Computed values

When tetragonal Ba2PdAgC (P4/mmm) is calculated with PBEsol+DMFT, the calculated E_gap is 0.00 eV.
We ran hybrid DFT (HSE06) on monoclinic Cs2Bi2NpS6 (C2/m) and found that its calculated E_gap is 2.31 eV.